Within r2SCAN+U, CaFe₃O(PO₄)₃ [P2₁/m, No. 11] is found to have an other spins edge below the valence band top of 0.03 eV and an other spins edge above the conduction band bottom of 0.66 eV.
Within r2SCAN with HSE06 band edges, a missing calcium atom in devitrite (Na₂Ca₃Si₆O₁₆) (site 2i at 0.47 0.62 0.62, in the growth that favours it most) is found to have a formation energy with Fermi level at valence band top (charge +2) of 3.21 eV, a formation energy with Fermi level at valence band top (charge +1) of 3.82 eV, a formation energy with Fermi level at valence band top (charge 0) of 4.49 eV, a formation energy with Fermi level at valence band top (charge -1) of 5.22 eV and a formation energy with Fermi level at valence band top (charge -2) of 7.76 eV.